First-principles data

Q: What does r2SCAN give for As-doped IrSi(001)/Si(111) interface (As on Si site) (0.65×10¹⁴ atoms/cm²) (remark: the contact is strongly strained; an idealized interface; this method failed its lab check)?
A: The interface segregation energy E_seg with respect to bulk Si is -0.65 eV and the impurity segregation energy (interface minus bulk IrSi) is -1.05 eV.

Q: What does HSE06 give for PtSi(001) contact to Si(001) with phosphorus substituted for silicon at the interface (0.84×10¹⁴ atoms/cm²) (remark: the reference site may not be converged; an idealized interface; the same calculation in r2SCAN failed its lab check)?
A: The interface segregation energy E_seg with respect to bulk Si is -0.98 eV, the impurity segregation energy (interface minus bulk PtSi) is -2.02 eV and the impurity energy in bulk PtSi relative to bulk silicon is 1.05 eV.

Task: estimate the r2SCAN result for C in place of Ge or Si at the interface of Si0.75Ge0.25 on Si(001) (1.69×10¹⁴ per cm²) (remark: the alloy is an ordered stand-in).
Answer: interface segregation energy E_seg with respect to bulk Si -0.04 eV, impurity segregation energy (interface minus bulk Si0.75Ge0.25) -0.10 eV, impurity energy in bulk Si0.75Ge0.25 relative to bulk silicon 0.06 eV and band offset shift (Si0.75Ge0.25 − Si) -0.01 eV

Task: estimate the r2SCAN result for the SiO2/Si0.5Ge0.5(001) heterojunction with an interfacial H interstitial (1.62×10¹⁴ atoms/cm²) (remark: another sort of site lies lower; a nearly equal site gives another shift; an idealized interface; this method failed its lab check).
Answer: impurity segregation energy (interface minus bulk Si0.5Ge0.5) -0.32 eV and dopant-induced potential step at the SiO2/Si0.5Ge0.5 interface (positive when SiO2 bands rise relative to Si0.5Ge0.5) -0.13 eV

Task: estimate the r2SCAN result for interstitial Cu at the Si/Si0.75Ge0.25(001) interface (1.66×10¹⁴ atoms/cm²) (remark: the alloy is an ordered stand-in).
Answer: impurity segregation energy (interface minus bulk Si0.75Ge0.25) -0.09 eV, interface segregation energy E_seg with respect to bulk Si -0.02 eV and dopant energy in bulk Si relative to bulk Si0.75Ge0.25 -0.07 eV

Task: estimate the r2SCAN result for In-for-Ge/Si substitution at the C49-phase TiSi2(010)/Si0.5Ge0.5(001) interface (0.81×10¹⁴ atoms/cm²) (remark: a nearly equal site gives another shift; an idealized interface; this method failed its lab check).
Answer: impurity segregation energy (interface minus bulk Si0.5Ge0.5) -0.96 eV and dopant segregation energy, C49-TiSi2 bulk to interface -1.34 eV

Task: estimate the r2SCAN result for F interstitial at the NiSi0.5Ge0.5/Si0.5Ge0.5 interface with NiSi0.5Ge0.5(010) ∥ Si0.5Ge0.5(001) (0.81×10¹⁴ atoms/cm²) (remark: another sort of site lies lower; a nearly equal site gives another shift; an idealized interface; this method failed its lab check).
Answer: impurity segregation energy (interface minus bulk Si0.5Ge0.5) -0.94 eV and impurity segregation energy (interface minus bulk NiSi0.5Ge0.5) -2.23 eV

Task: estimate the r2SCAN result for Ge-doped WSi2(110)/Si(111) interface (Ge on Si site) (0.49×10¹⁴ atoms/cm²) (remark: the contact is strongly strained; an idealized interface; this method failed its lab check).
Answer: interface segregation energy E_seg with respect to bulk Si -0.04 eV and impurity segregation energy (interface minus bulk WSi2) -0.93 eV